Computed values

MgHg₂Zn₃Se₆ (space group Cm, #8)
functional: PET-OMAD-S (machine-learned potential)
cell volume: 599.7 Å³
number of atoms in the cell: 24

Ti₂TaSiB₂ (space group Cmcm, #63)
functional: r2SCAN
cell volume (Z = 4): 289.2 Å³

Cs5Co2O6(O2) (space group C2/m)
functional: r2SCAN+U
cell volume (Z = 2): 675.0 Å³
volume per atom: 22.50 Å³

Ni₃Fe (space group P6₃/mmc, #194)
functional: r2SCAN-L
cell volume (Z = 2): 87.52 Å³

URh₂Si₂ (space group I4/mmm, #139)
functional: PBE
cell volume: 163.0 Å³
number of formula units Z: 2

MgI2 (space group R-3m)
functional: PBEsol+D3(BJ)
cell volume (hexagonal axes): 282.9 Å³
number of atoms in the cell: 9

MnAu₄ (space group I4/m, #87)
functional: r2SCAN
cell volume: 170.5 Å³
number of formula units Z: 2
volume per atom: 17.05 Å³

BaCO₃ (space group Ama2, #40)
functional: PBEsol
cell volume: 318.6 Å³
number of formula units Z: 4